First-principles data

In2Ge [P3m1] by r²SCAN -> cell volume (78 atoms) 2046 Å³